Computed values

Rb2Ag4S3 [C2/m], Ba on Rb's site, site 4i at 0.31 0 0.16
functional: r2SCAN with HSE06 band edges
(+/0) defect level above the top of the valence band: 0.92 eV
(+/0) defect level below the bottom of the conduction band: 0.02 eV

monoclinic La4AsPSe2 [P2/m, monoclinic]
functional: r2SCAN+rVV10
average La Bader charge: 1.63 e
average As Bader charge: -1.78 e
average P Bader charge: -1.86 e
average Se Bader charge: -1.43 e

YZrIr [Pnma]
functional: r²SCAN
remark: metallic, and in good metals electrons carry most of the heat
B/G ratio: 3.44
longitudinal wave velocity: 4.07 km s⁻¹
sound velocity v_T (shear mode): 1.86 km s⁻¹
mean sound speed: 2.10 km s⁻¹
Debye temperature: 222 K
amorphous limit of the lattice thermal conductivity: 0.55 W m-1 K-1

SnGe3Pb10 [R3m]
functional: GGA-PBEsol
DOS within ~0.4 eV of E_F: 0.291 states/eV per atom

orthorhombic BaPt2Ga [Pmmn, orthorhombic]
functional: r²SCAN
average QTAIM atomic volume of Ba: 27.6 Å^3
average QTAIM atomic volume of Pt: 25.6 Å^3
average QTAIM atomic volume of Ga: 16.2 Å^3

InSb2Te [P4/mmm]
functional: r2SCAN+rVV10
V_zz at the In nucleus: -7.11 ×10²¹ V/m²
electric field gradient asymmetry η at the indium nucleus: 0.00
absolute value of the nuclear quadrupole coupling constant of indium: 133 MHz
max. NQR freq. (In): 22.1 MHz
V_zz at the Te nucleus: 20.6 ×10²¹ V/m²
electric field gradient asymmetry η at the tellurium nucleus: 0.00

monoclinic Na2UPu2Se6 [C2/m, monoclinic]
functional: r2SCAN+rVV10
E_coh: 4.57 eV per atom
crystallographic density D_x: 6.66 g cm⁻³
formation energy per atom including spin-orbit coupling: -1.665 eV per atom

monoclinic Na3RuO4 [C2/m, monoclinic]
functional: r²SCAN
mean phonon frequency ⟨ω⟩ for Na atoms: 218 cm^-1
mean phonon frequency ⟨ω⟩ for Ru atoms: 254 cm^-1
mean phonon frequency ⟨ω⟩ for O atoms: 424 cm^-1

WO2(TeO3) [Cc], electrons
functional: r2SCAN+SOC
S (300 K, doping 1e+18 cm⁻³): -685 μV/K
S (300 K, doping 1e+19 cm⁻³): -488 μV/K
S (300 K, doping 1e+20 cm⁻³): -302 μV/K
S (300 K, doping 1e+21 cm⁻³): -145 μV/K

monoclinic Sr2Hf3O8 [C2/m, monoclinic], n-type carriers
functional: HSE06+SOC
S (900 K, doping 1e+18 cm⁻³): -726 μV/K
S (900 K, doping 1e+19 cm⁻³): -527 μV/K
S (900 K, doping 1e+20 cm⁻³): -331 μV/K
S (900 K, doping 1e+21 cm⁻³): -152 μV/K

tetragonal MgGaN [P4/nmm, tetragonal]
functional: r²SCAN
calculated energy gap: 0.00 eV

tetragonal CaTaNO2 [I4/mcm, tetragonal]
functional: LDA
average volume per atom: 11.7 Å³ per atom

Hf2NiZn [P4/mmm]
functional: r²SCAN
DOS at E_F with SOC: 0.72 per eV per atom
cohesion energy calculated with SO coupling: 4.81 eV per atom

RuO2(110)/Sb2Te3(0001) interface
functional: r2SCAN+rVV10
remark: this method failed a lab check: work of separation
ideal work of separation: 0.47 J m-2

SrAs2O6 [C2/c]
functional: r²SCAN
As–O nearest-neighbor distance: 1.65 Å
Sr–O nearest-neighbor distance: 2.58 Å

monoclinic FeIr2 [Cm, monoclinic]
functional: r²SCAN
calculated energy gap: 0.00 eV

Ba2IrO4 [I41/acd]
functional: r²SCAN
charge-current spin polarization P_j: -93 %

orthorhombic Mg6Ag5Al [Immm, orthorhombic]
functional: r²SCAN
incompressibility: 68 GPa

PdSe6I2 [P-1], sheet, 4 layers
functional: PET-OMat-S+D3(BJ) (machine-learned potential)
energy of cleavage: 0.47 J m-2

F-43m AlP(110) on I-42d CuGaS2(110), fit 4
functional: HSE
remark: this method missed its lab check
valence-band offset (AlP minus CuGaS2): -0.07 eV
conduction-band offset (AlP minus CuGaS2): 0.00 eV

monoclinic Ni(BF4)F [C2/c, monoclinic]
functional: r2SCAN+U
b-axis electron effective mass: 41 m_0
m_e* along a: 43 m_0

tetragonal Ir2NbAl [P4/mmm, tetragonal]
functional: r²SCAN
remark: metallic, and in good metals electrons carry most of the heat
electronic heat conductivity λ_e at room temperature by the Wiedemann–Franz–Lorenz law: 84 W m-1 K-1
B/G ratio: 1.87
longitudinal wave velocity: 5.64 km s⁻¹
sound velocity v_T (shear mode): 3.15 km s⁻¹
mean sound speed: 3.51 km s⁻¹
Debye temperature: 427 K
amorphous limit of the lattice thermal conductivity: 1.1 W m-1 K-1

AcHCl2 [P21/m]
functional: r²SCAN
formation energy per atom: -2.14 eV per atom

D022 TiAl3
functional: HSE12s
calculated energy gap: 0.00 eV
lab value: TiAl3 (phase not stated): band gap = 0 eV (metallic, no gap)